{"formula": "NiSiO3", "sg": "C2/c", "xc": "HSE06", "calculated smallest valence-to-conduction band separation at the same k-point [eV]": 4.92}
{"formula": "Sr2CdAs2", "sg": "Cmc21", "xc": "HSE06", "calculated smallest valence-to-conduction band separation at the same k-point [eV]": 1.25, "calculated Eg (with SOC) [eV]": 1.19}
{"formula": "tetragonal Pd2LaF11", "sg": "I4/mcm", "xc": "HSE06", "calculated smallest valence-to-conduction band separation at the same k-point [eV]": 3.52, "calculated Eg (with SOC) [eV]": 3.49}
{"formula": "rhombohedral BaFe2O7B2", "sg": "R32", "xc": "HSE06", "calculated smallest valence-to-conduction band separation at the same k-point [eV]": 4.62}
{"formula": "La2CdPtO6", "sg": "P21/c", "xc": "HSE06", "calculated smallest valence-to-conduction band separation at the same k-point [eV]": 3.27, "calculated Eg (with SOC) [eV]": 3.18, "calculated min. direct gap (incl. SOC) [eV]": 3.18}
{"formula": "monoclinic Cr2ScK3Se6", "sg": "C2/m", "xc": "r2SCAN", "calculated smallest valence-to-conduction band separation at the same k-point [eV]": 1.55}
{"formula": "tetragonal rubidium tetrafluoroferrate(III)", "sg": "P4/mmm", "xc": "HSE06", "calculated smallest valence-to-conduction band separation at the same k-point [eV]": 4.93}
{"formula": "monoclinic CsFe4HC13O13", "sg": "Cc", "xc": "HSE06", "calculated smallest valence-to-conduction band separation at the same k-point [eV]": 2.68, "calculated Eg (with SOC) [eV]": 2.68}